Calculated properties

TiGdNaO4 (Pbcm) was studied in DFT-HSE06, where its high-frequency dielectric constant ε∞ equals 3.87, its refraction index equals 1.97, its n_max − n_min equals 0.085, its reflectivity below the band gap equals 0.106 and its αel equals 10.3 Å³ per formula unit.

Within DFT-HSE06, Ti2CaSrO6 (Pmc2_1) is found to have a high-frequency dielectric constant ε∞ of 4.92, a refraction index of 2.22, a n_max − n_min of 0.032, a reflectivity below the band gap of 0.143 and an αel of 15.7 Å³ per formula unit.

MnInGaF6 (P312) was studied in DFT-HSE06, where its high-frequency dielectric constant ε∞ equals 2.43, its refraction index equals 1.56, its n_max − n_min equals 0.001, its reflectivity below the band gap equals 0.048 and its αel equals 11.5 Å³ per formula unit.

Within DFT-r2SCAN, Zn3(BO3)(PO4) (zinc borate phosphate) (Cm) is found to have a high-frequency dielectric constant ε∞ of 3.08, an ε_ion of 6.63, a refraction index of 1.75, a n_max − n_min of 0.022, a reflectivity below the band gap of 0.075 and an αel of 12.8 Å³ per formula unit.

Within DFT-r2SCAN, Ga3AsS3 (Cm) is found to have a high-frequency dielectric constant ε∞ of 6.55, an ε_ion of 3.58, a refraction index of 2.56, a n_max − n_min of 0.099, a reflectivity below the band gap of 0.192 and an αel of 24.5 Å³ per formula unit.

NbCrCaSrO6 (Pc) was studied in r2SCAN+U and HSE06, where its high-frequency dielectric constant ε∞ equals 4.67, its ε_ion equals 18.4, its refraction index equals 2.16, its n_max − n_min equals 0.008, its reflectivity below the band gap equals 0.135 and its αel equals 15.6 Å³ per formula unit.

Within DFT-r2SCAN, wolframite-type MgWO4 (P2/c) is found to have a high-frequency dielectric constant ε∞ of 4.10, a lowest optic-mode frequency ω_opt,min of 98 cm-1 and a maximum zone-center phonon frequency with LO-TO splitting of 924 cm-1.

InCl (indium monochloride) (Cmcm) was studied in r2SCAN and r2SCAN+rVV10, where its high-frequency dielectric constant ε∞ equals 6.38, its refraction index equals 2.53, its n_max − n_min equals 0.346, its reflectivity below the band gap equals 0.187, its αel equals 8.62 Å³ per formula unit and its ωLO,max equals 205 cm-1.

UY6O12 (R-3) was studied in DFT-r2SCAN, where its high-frequency dielectric constant ε∞ equals 4.15, its ε_ion equals 10.9, its refraction index equals 2.04, its n_max − n_min equals 0.061, its reflectivity below the band gap equals 0.116 and its αel equals 32.7 Å³ per formula unit.

Within DFT-r2SCAN, α-NaVO3 (C2/c) is found to have a high-frequency dielectric constant ε∞ of 3.17, an ε_ion of 3.44, a refraction index of 1.78, a n_max − n_min of 0.211, a reflectivity below the band gap of 0.079 and an αel of 6.93 Å³ per formula unit. Experiment gives NaVO3 (β, metamunirite, Pnma) a refractive index of 1.78 (at 589 nm, least principal value).

Within DFT-r2SCAN, SrGe2O5 (Cmce) is found to have a high-frequency dielectric constant ε∞ of 3.62, an ε_ion of 12.1, a refraction index of 1.90, a n_max − n_min of 0.076, a reflectivity below the band gap of 0.097 and an αel of 10.2 Å³ per formula unit.

Ca4N2Te (Cmcm) was studied in DFT-r2SCAN (remark: has imaginary modes), where its high-frequency dielectric constant ε∞ equals 6.51, its refraction index equals 2.55, its n_max − n_min equals 0.027, its reflectivity below the band gap equals 0.191, its αel equals 23.0 Å³ per formula unit and its ωLO,max equals 514 cm-1.